Computed values

According to an independent-particle absorption spectrum (r2SCAN, shifted to HSE06's gap), monoclinic rubidium aluminum hydride (Rb2Al2H3) in C2/m (gap: HSE06, wavelength: 589, thickness: 500) has a theoretical height of the onset of absorption above the band gap of 0.02 eV, a spread of the onset of absorption between polarisations of 1.00 eV, an absorption coefficient at 589 nm of 17.60 per μm, a limiting solar efficiency of a film 500 nm thick of 30.6 %, a refractive index at 589 nm of 2.87 and a birefringence at 589 nm of 1.207.

At the an independent-particle absorption spectrum (PBEsol, shifted to HSE06's gap) level, trigonal barium magnesium molybdenum nitride (Ba2MgMoN4) in P3_121 (gap: HSE06, wavelength: 589, thickness: 500) shows a theoretical height of the onset of absorption above the band gap of 0.30 eV, a refractive index at 589 nm of 2.54 and a birefringence at 589 nm of 0.049.

According to an independent-particle absorption spectrum (r2SCAN, shifted to HSE06's gap), orthorhombic Li2ZnBO2(BO3) in Cmc2_1 (gap: HSE06, wavelength: 589, thickness: 500) has a theoretical height of the onset of absorption above the band gap of 0.75 eV, a spread of the onset of absorption between polarisations of 0.66 eV, an absorption coefficient at 589 nm of 0.00 per μm, a limiting solar efficiency of a film 500 nm thick of 0.0 %, a refractive index at 589 nm of 1.66 and a birefringence at 589 nm of 0.070.

According to an independent-particle absorption spectrum (r2SCAN+U, shifted to HSE06's gap), monoclinic lithium manganese fluoride (LiMnF4) in P2_1/c (gap: HSE06, wavelength: 589, thickness: 500) has a theoretical height of the onset of absorption above the band gap of 0.10 eV, a spread of the onset of absorption between polarisations of 0.68 eV, an absorption coefficient at 589 nm of 0.00 per μm, a limiting solar efficiency of a film 500 nm thick of 0.2 %, a refractive index at 589 nm of 1.59 and a birefringence at 589 nm of 0.065.

According to an independent-particle absorption spectrum (r2SCAN, shifted to HSE06's gap), trigonal LaAl2(BO3)3 in P321 (gap: HSE06, wavelength: 589, thickness: 500) has a theoretical height of the onset of absorption above the band gap of 0.31 eV, a spread of the onset of absorption between polarisations of 0.10 eV, an absorption coefficient at 589 nm of 0.00 per μm, a limiting solar efficiency of a film 500 nm thick of 0.0 % and a Abbe number of 78.5.

According to an independent-particle absorption spectrum (r2SCAN, shifted to HSE06's gap), triclinic Li3La7(BO3)8 in P1 (gap: HSE06, wavelength: 266, thickness: 500) has a theoretical height of the onset of absorption above the band gap of 0.15 eV, a refractive index at 266 nm of 1.92 and a birefringence at 266 nm of 0.082.

According to an independent-particle absorption spectrum (PBEsol, shifted to HSE06's gap), LuAgMgS3 in R3m (gap: HSE06, wavelength: 589, thickness: 500) has a theoretical height of the onset of absorption above the band gap of 0.90 eV, a refractive index at 589 nm of 2.74 and a birefringence at 589 nm of 0.109.

According to an independent-particle absorption spectrum (r2SCAN, shifted to HSE06's gap), rhombohedral ordered Ge0.5Si0.5P in R3m (gap: HSE06, wavelength: 589, thickness: 500) has a theoretical height of the onset of absorption above the band gap of 1.55 eV, a spread of the onset of absorption between polarisations of 0.04 eV, an absorption coefficient at 589 nm of 0.00 per μm and a limiting solar efficiency of a film 500 nm thick of 3.0 %.